When AlGe (space group Cmc2$_{1}$) is calculated with r2SCAN, the wavelength at the reflectance minimum is 500 nm and the reflectance at the dip minimum is 42 %.
When LaNi$_{2}$Pt$_{3}$ (space group P6/mmm) is calculated with r2SCAN, the wavelength at the reflectance minimum is 490 nm and the reflectance at the dip minimum is 56 %.
We ran r2SCAN on Mg3Au4Ga2 (space group C2/m) and found that its wavelength at the reflectance minimum is 530 nm and its reflectance at the dip minimum is 60 %.
When Mg$_{2}$Pd$_{3}$In$_{2}$ (space group R$\bar{3}$m) is calculated with r2SCAN, the wavelength at the reflectance minimum is 390 nm and the reflectance at the dip minimum is 34 %.
We ran r2SCAN on Ba2Pd4ZnAs3 (space group P-4m2) and found that its wavelength at the reflectance minimum is 410 nm and its reflectance at the dip minimum is 29 %.
When Zr3C2N (space group I4/mmm) is calculated with r2SCAN, the wavelength at the reflectance minimum is 680 nm and the reflectance at the dip minimum is 29 %.
When SnSiP (space group Cmcm) is calculated with r2SCAN+rVV10, the wavelength at the reflectance minimum is 530 nm and the reflectance at the dip minimum is 44 %.
When HfPd9Sn2 (space group P4/mmm) is calculated with r2SCAN, the wavelength at the reflectance minimum is 600 nm and the reflectance at the dip minimum is 59 %.
When Mg$_{3}$Ni$_{2}$Si$_{3}$ (space group Cmcm) is calculated with r2SCAN, the wavelength at the reflectance minimum is 480 nm and the reflectance at the dip minimum is 46 %.
When ScIrSi (space group P-62m) is calculated with r2SCAN, the wavelength at the reflectance minimum is 480 nm and the reflectance at the dip minimum is 39 %.
We ran r2SCAN on Sc$_{3}$HfSi$_{8}$ (space group Pmm2) and found that its wavelength at the reflectance minimum is 450 nm and its reflectance at the dip minimum is 48 %.
We ran r2SCAN+rVV10 on ordered LaSe$_{0.2}$S$_{0.8}$ (space group Immm) and found that its wavelength at the reflectance minimum is 520 nm and its reflectance at the dip minimum is 17 %.
When PtAu$_{2}$Sn$_{6}$ (space group P$\bar{3}$1m) is calculated with r2SCAN, the wavelength at the reflectance minimum is 660 nm and the reflectance at the dip minimum is 68 %.
We ran r2SCAN on Ta$_{2}$AuAl$_{3}$ (space group P6$_{3}$/mmc) and found that its wavelength at the reflectance minimum is 670 nm and its reflectance at the dip minimum is 50 %.
We ran r2SCAN on Y$_{2}$InGa$_{2}$ (space group P4/mbm) and found that its wavelength at the reflectance minimum is 400 nm and its reflectance at the dip minimum is 48 %.